DFT results

When Ca8N2Bi2TeSe in Amm2 is calculated with MACE-MPA-0 (machine-learned potential), the unit cell volume is 731.8 Å³, the number of formula units Z is 2 and the volume per atom is 26.14 Å³.
When Ni7SnO12 in R-3, rhombohedral is calculated with PBE+U, the unit cell volume (hexagonal axes, 60 atoms) is 576.6 Å³.
We ran r2SCANh on NbRuP in F-43m, cubic and found that its unit cell volume is 195.2 Å³ and its number of formula units Z is 4.
We ran GGA-PBEsol on SrRu2O6 in P-31m and found that its unit cell volume is 120.8 Å³ and its number of atoms in the cell is 9.
When HfSSe in C2/c, monoclinic is calculated with rev-vdW-DF2, the unit cell volume (Z = 8) is 563.4 Å³.
We ran PET-OMat-S (machine-learned potential) on Pd3CoAg2 in P4/mmm, tetragonal and found that its unit cell volume (6 atoms) is 92.44 Å³.
When Cu2MgCl4 in Ama2, orthorhombic is calculated with BEEF-vdW (remark: doubtful: this method may have relaxed the cell to another structure than the given one), the unit cell volume is 687.9 Å³ and the number of formula units Z is 4.
We ran r2SCAN+D3(BJ) on WRe2S6 in P-6m2, hexagonal and found that its unit cell volume (9 atoms) is 168.9 Å³.
We ran GGA-PBEsol on Al2PAs in P3m1 and found that its unit cell volume is 173.3 Å³ and its number of formula units Z is 2.
When Zr8Pt2AgAu in I4/mmm, tetragonal is calculated with MACE-MPA-0 (machine-learned potential), the unit cell volume is 490.1 Å³ and the number of formula units Z is 2.
We ran PET-OMAD-S (machine-learned potential) on SnP in I4mm and found that its unit cell volume is 86.47 Å³, its number of atoms in the cell is 4 and its volume per atom is 21.62 Å³.
We ran r²SCAN on HoNiAl4 in Cmcm and found that its unit cell volume is 404.6 Å³ and its number of atoms in the cell is 24.
We ran r²SCAN on SmIr3B in Pm-3m, cubic and found that its unit cell volume is 76.11 Å³ and its number of formula units Z is 1.
When InGa3As2Bi2 in Pmm2 is calculated with PET-OMat-S (machine-learned potential), the unit cell volume is 240.2 Å³ and the number of formula units Z is 1.
We ran r2SCAN+rVV10 on MnGeAsO in P4/nmm, tetragonal and found that its unit cell volume (8 atoms) is 132.0 Å³.
When monoclinic CoGe in C2/m, monoclinic is calculated with PET-OMat-S (machine-learned potential), the unit cell volume is 214.3 Å³ and the number of formula units Z is 8.
We ran r²SCAN on ordered Zn0.5Cd0.5GeAs2 in P1, triclinic and found that its unit cell volume is 572.7 Å³, its number of atoms in the cell is 24 and its volume per atom is 23.86 Å³.
We ran vdW-DF3-opt2 on Ba3Ir3Al2 in P-62m, hexagonal and found that its unit cell volume (Z = 1) is 215.6 Å³.
We ran GGA-PBEsol on BeCd2Zn2Te5 in Imm2 and found that its unit cell volume is 580.2 Å³ and its number of formula units Z is 2.
We ran r²SCAN on half-Heusler YNiSb and found that its unit cell volume is 253.7 Å³, its number of formula units Z is 4 and its volume per atom is 21.14 Å³.
We ran r²SCAN on Sc5InN6 in P2/m and found that its unit cell volume is 139.1 Å³, its number of formula units Z is 1 and its volume per atom is 11.59 Å³.
We ran r2SCAN+rVV10 on Th2Hg in I4/mcm and found that its unit cell volume (12 atoms) is 351.6 Å³.
When Sc5Sb4As in I4/mmm, tetragonal is calculated with r²SCAN, the unit cell volume is 489.6 Å³ and the number of formula units Z is 2.
We ran RPBE on zircon-type YAsO4 in I4_1/amd, tetragonal and found that its unit cell volume is 333.8 Å³ and its number of formula units Z is 4.
We ran GGA-PBEsol on FeCo4Pt in F-43m and found that its unit cell volume (Z = 4) is 279.3 Å³ and its volume per atom is 11.64 Å³.
We ran r²SCAN on TlMgVO4 in P1, triclinic and found that its unit cell volume (Z = 2) is 240.1 Å³ and its volume per atom is 17.15 Å³.
We ran GGA-PBEsol on CoAg3C6As6 in P-31m, trigonal and found that its unit cell volume is 342.9 Å³ and its number of formula units Z is 1.
We ran EAM (force field) on L12 TiPt3 in Pm-3m and found that its unit cell volume is 61.96 Å³ and its number of formula units Z is 1.
When In3O4 in Fd-3m is calculated with GGA-PBE, the unit cell volume is 827.0 Å³, the number of formula units Z is 8 and the volume per atom is 14.77 Å³.
When Fe8Rh3Pt2Ni3 in Amm2, orthorhombic is calculated with GGA-PBEsol, the unit cell volume (32 atoms) is 389.8 Å³.
We ran MACE-MPA-0+D3(BJ) (machine-learned potential) on ZnSiN2 in P3m1, trigonal and found that its unit cell volume (Z = 1) is 42.35 Å³ and its volume per atom is 10.59 Å³.
We ran optB86b-vdW on beta-Ga2Se3 and found that its unit cell volume is 500.2 Å³, its number of atoms in the cell is 20 and its volume per atom is 25.01 Å³.